Computed values

1. Al1 As3 Ga3 Sb1 in R3m: DFT-PBEsol volume of the unit cell (hexagonal axes, 24 atoms) 581.0 Å³
2. Li3 Zn1 in Fm-3m: vdW-DF2 unit cell volume (Z = 4) 254.6 Å³
3. Ge4 Mn1 Ni3 Y2 in P-4m2: DFT-r2SCAN conventional cell volume 163.0 Å³, number of atoms in the cell 10
4. Ge1 Se1 Te1 in I2_12_12_1: DFT-PBEsol (remark: doubtful: it relaxed to a cell whose proportions differ from the given one's by over 8%) unit cell volume 358.0 Å³, number of formula units Z 4
5. Fe4 Ir1 Rh1 Si2 in P-4m2: DFT-HSE06 volume of the unit cell (Z = 1) 98.82 Å³, volume per atom 12.35 Å³
6. C2 Nb1 Ta1 W2 in P3m1: DFT-r2SCAN unit-cell volume 78.90 Å³, number of atoms in the cell 6
7. Cu2 La1 Mg5 in Immm: DFT-r2SCAN cell volume 348.0 Å³, number of formula units Z 2
8. Cs1 In1 O2 in R-3m: WC volume of the conventional unit cell (hexagonal axes) 199.1 Å³, number of formula units Z 3, volume per atom 16.59 Å³
9. Mo5 Nb2 W5 in P2/c: HISS volume of the unit cell 380.4 Å³, number of formula units Z 2
10. Cs1 O1 Rb1 in R3m: DFT-r2SCAN (remark: doubtful: it relaxed to a cell whose proportions differ from the given one's by over 8%) unit-cell volume (hexagonal axes) 284.1 Å³, number of atoms in the cell 9
11. C2 Hf2 N1 Nb1 in I4mm: PET-OMAD-S (machine-learned potential) conventional cell volume 138.6 Å³, number of atoms in the cell 12
12. Hg2 Se6 Sn1 Zn3 in C2: DFT-PBEsol conventional cell volume 505.6 Å³, number of atoms in the cell 24, volume per atom 21.07 Å³
13. Ga3 In5 N8 in Cm: DFT-r2SCAN volume of the unit cell (32 atoms) 445.0 Å³, volume per atom 13.91 Å³
14. C4 O2 Se4 in P2_1/c: HSE06+D3 unit-cell volume 408.5 Å³, number of formula units Z 2, volume per atom 20.43 Å³
15. O5 P1 Ru1 in C2/c: DFT-PBE unit cell volume 351.1 Å³, number of formula units Z 4
16. N2 Sb1 U2 in I4/mmm: SevenNet-l3i5 (machine-learned potential) conventional cell volume 185.3 Å³, number of atoms in the cell 10
17. B4 Hf1 Zr1 in P6/mmm: DFT-r2SCAN conventional cell volume 60.48 Å³, number of atoms in the cell 6
18. kyawthuite (BiSbO4): HSE06+D3 cell volume 303.4 Å³, number of atoms in the cell 24
19. Ga2 Pt1 Y8 in C2/m: DFT-r2SCAN volume of the conventional unit cell (22 atoms) 597.1 Å³, volume per atom 27.14 Å³
20. Rh3 Sn1 in P6_3/mmc: DFT-r2SCAN unit cell volume 120.9 Å³, number of formula units Z 2
21. Cs2 F6 K1 Y1 in Fm-3m: DFT-HSE06 volume of the unit cell (40 atoms) 863.2 Å³
22. PtB in P-3m1: DFT (LDA) unit-cell volume (Z = 2) 44.74 Å³
23. Ge1 Mg2 O5 Zn2 in R3m: MACE-MPA-0 (machine-learned potential) volume of the conventional unit cell (hexagonal axes, 30 atoms) 393.4 Å³
24. Mg2ZnO3 in P-3m1: optB88-vdW volume of the unit cell 58.74 Å³, number of formula units Z 1
25. Al2 O6 Sr1 Th1 in P4/mmm: DFT-r2SCAN conventional cell volume (Z = 1) 106.9 Å³, volume per atom 10.69 Å³
26. Mn4 Ta1 Ti1 in F-43m: DFT-r2SCAN volume of the unit cell (24 atoms) 325.9 Å³
27. AuI in P42/ncm: DFT-PBEsol unit-cell volume (Z = 4) 250.7 Å³
28. C1 Cu1 Pd1 in P6_3/mmc: DFT-r2SCAN unit cell volume 149.5 Å³, number of formula units Z 4
29. Pb1 S2 Sn1 in R-3m: DFT-PBEsol volume of the unit cell (hexagonal axes, Z = 3) 296.1 Å³, volume per atom 24.67 Å³
30. beta-Sn in I41/amd: DFT-PBEsol cell volume V 107.2 Å³, number of atoms in the cell 4
31. Zr5Sn3 in P63/mcm: vdW-DF3-opt2 conventional cell volume (16 atoms) 358.6 Å³
32. Zr11C10O2 in P-3m1: DFT-PBEsol conventional cell volume (Z = 1) 288.7 Å³